Calculated properties

Sr2Mg2HfScAu4 (C222), on the lattice of Sr2Mg2HfScPt4 | r2SCAN | softest optical mode frequency at q = 0 (negative if unstable): 55.44 cm^-1
Sc<sub>2</sub>TiZnO (P4/mmm) | r2SCAN | incompressibility: 117 GPa
CsTbS<sub>2</sub> (P6<sub>3</sub>/mmc) | r2SCAN+rVV10 | m<sub>e</sub>*: 0.50 m_e
TiSnS<sub>3</sub> (P2<sub>1</sub>/m) | r2SCAN+rVV10 | ρλ along the worst axis: 181 ×10⁻¹⁶ Ω m²